K2Co3(P2O7)2·2H2O in P2_1/c by r²SCAN+U shifted to the HSE06 gap => direct optical absorption onset E_onset at 1 μm⁻¹ 5.00 eV, computed absorption onset relative to the band gap 0.22 eV, direct optical absorption onset E_onset at 10 μm⁻¹ 7.74 eV, linear absorption coefficient (direct transitions, 589 nm) 0.00 per μm, photovoltaic efficiency limit of a 0.5 μm film from direct optical transitions 0.0 %
Sr3InB3O9 in R-3 by r²SCAN shifted to the HSE06 gap => direct optical absorption onset E_onset at 1 μm⁻¹ 6.33 eV, computed absorption onset relative to the band gap 0.70 eV, direct optical absorption onset E_onset at 10 μm⁻¹ 6.67 eV, linear absorption coefficient (direct transitions, 589 nm) 0.00 per μm, photovoltaic efficiency limit of a 0.5 μm film from direct optical transitions 0.0 %
Ba3Te3O8Br2 in Pnma by r²SCAN shifted to the HSE06 gap => direct optical absorption onset E_onset at 1 μm⁻¹ 4.67 eV, computed absorption onset relative to the band gap 0.17 eV, direct optical absorption onset E_onset at 10 μm⁻¹ 4.84 eV, linear absorption coefficient (direct transitions, 589 nm) 0.00 per μm, photovoltaic efficiency limit of a 0.5 μm film from direct optical transitions 0.0 %
CuNa2CsCl4 in Cmcm by r²SCAN+rVV10 shifted to the HSE06 gap => direct optical absorption onset E_onset at 1 μm⁻¹ 4.46 eV, computed absorption onset relative to the band gap 0.16 eV, direct optical absorption onset E_onset at 10 μm⁻¹ 6.50 eV, linear absorption coefficient (direct transitions, 589 nm) 0.00 per μm, photovoltaic efficiency limit of a 0.5 μm film from direct optical transitions 0.0 %